DFT results

According to AFQMC on the volume (with the RPA's size correction and r2SCAN's curve), ZrSi2O6 (P-31m) has a volume by AFQMC of 9.39 Å³ per atom and a bulk modulus by AFQMC of 267 GPa.